First-principles data

r²SCAN+SOC gives hole carriers in O6Sr2TeZn (C2/m) a S (300 K, doping 1e+18 cm⁻³) of 714 μV K⁻¹, a S (300 K, doping 1e+19 cm⁻³) of 516 μV K⁻¹, a S (300 K, doping 1e+20 cm⁻³) of 320 μV K⁻¹ and a S (300 K, doping 1e+21 cm⁻³) of 141 μV K⁻¹.
DFT (r2SCAN) predicts that H2SSr2 (I4/mmm) has a lowest optical phonon frequency at Γ (imaginary shown as negative) of 96.07 1/cm.
hybrid DFT (HSE06) predicts that PbS2Tl2 (P-3m1) has a calculated electronic band gap of 0.17 eV.
hybrid DFT (HSE06) gives Br2CuLi4N (Immm) a calculated electronic band gap of 2.49 eV.
hybrid DFT (HSE06) predicts that Mo3Se2Te4 (P3m1) (remark: doubtful: it includes the strain energy of another functional's geometry) has an E_form of -0.44 eV per atom.
HLE17 gives BeHg2MgTe4 (P3m1) a hole effective mass mh* harmonically averaged over directions of 0.243 mₑ.
DFT (r2SCAN) gives IrMn2 (Pnma) a bulk modulus K of 158 GPa.
r²SCAN with HSE06 band edges gives Mg_Ti in magnesium orthotitanate (P4_122) (remark: further charges may be stable) an emission linewidth at room temperature for electron capture by the -1 charge state of 0.68 eV.